First-principles data

We ran r2SCAN+rVV10 on Cs2Sr2(CO3)3 [I2_13] and found that its bulk modulus B_0 is 49 GPa.

We ran LDA on Cd2Hg2SeTe3 [Pmm2] and found that its bulk modulus B_0 is 49 GPa.

We ran r2SCAN+U on Na2CoGeO4 [Pc] and found that its bulk modulus B_0 is 77 GPa.

We ran PBEsol on Hf6MoCu [Pmmm] and found that its bulk modulus B_0 is 124 GPa.

We ran r²SCAN on AgAuIn2O4 [P-6m2] and found that its bulk modulus B_0 is 133 GPa.

When TiAuIn [F-43m] is calculated with r²SCAN, the bulk modulus B_0 is 118 GPa.

When Rb2Ti4O9 [C2/m] is calculated with r²SCAN, the bulk modulus B_0 is 76 GPa.

When Al3GaTe6 [P1] is calculated with SevenNet-0 (machine-learned potential), the bulk modulus B_0 is 21 GPa.

When Cu2Zn7 [P-31m] is calculated with r²SCAN, the bulk modulus B_0 is 108 GPa.

When Y5Co2Si [I4/mcm] is calculated with r²SCAN, the bulk modulus B_0 is 63 GPa.

We ran r²SCAN on CaRhO6Br [P312] and found that its bulk modulus B_0 is 113 GPa.

We ran r²SCAN on BaMnGe [P4/nmm] and found that its bulk modulus B_0 is 30 GPa.

We ran PBEsol on K2Pb2Se3 [C2/m] and found that its bulk modulus B_0 is 20 GPa.

We ran r²SCAN on Mg2CoRhAs2 [Ibam] and found that its bulk modulus B_0 is 101 GPa.

When Tb4GeSi3 [Pmm2] is calculated with r²SCAN, the bulk modulus B_0 is 93 GPa.

We ran PBEsol on LaRhGa2 [Cmmm] and found that its bulk modulus B_0 is 98 GPa.

We ran PBEsol on LiInO2 [R-3m] and found that its bulk modulus B_0 is 103 GPa.

We ran r2SCAN+U on Fe2(SO4)3 [R-3] and found that its bulk modulus B_0 is 52 GPa.

When SrPd4Al6 [P-6m2] is calculated with r²SCAN, the bulk modulus B_0 is 115 GPa.

When Sb2TeS2 [R3m] is calculated with r2SCAN+rVV10, the bulk modulus B_0 is 37 GPa.

Experiment gives MgO (Fm-3m) a bulk modulus of 162.8 GPa (single crystal, adiabatic, ultrasonic). When MgO [Fm-3m] is calculated with r²SCAN, the bulk modulus B_0 is 167 GPa.

When SrAl2S4 [I422] is calculated with vdW-DF2, the bulk modulus B_0 is 36 GPa.

We ran r²SCAN on perovskite TmNiO3 [Pnma] and found that its bulk modulus B_0 is 210 GPa.

When RbNaMo3O10 [Pnma] is calculated with r²SCAN, the bulk modulus B_0 is 38 GPa.

When Cu4TiS4 [I-42m] is calculated with r²SCAN, the bulk modulus B_0 is 84 GPa.

We ran r²SCAN on LaMgSn [I4/mmm] and found that its bulk modulus B_0 is 53 GPa.

When Fe3MnSi4 [R3] is calculated with PET-OMat-S (machine-learned potential), the bulk modulus B_0 is 213 GPa.

When Ba5Bi2OSe [P4/mmm] is calculated with r²SCAN, the bulk modulus B_0 is 35 GPa.

We ran r2SCAN+U on Cr3O5 [C2/c] and found that its bulk modulus B_0 is 214 GPa.

When YRh2Pd3 [Cmmm] is calculated with r²SCAN, the bulk modulus B_0 is 171 GPa.

We ran PBEsol on Cu2CdSnSSe3 [Cm] and found that its bulk modulus B_0 is 65 GPa.

We ran LDA on Ta2WRh [Fm-3m] and found that its bulk modulus B_0 is 276 GPa.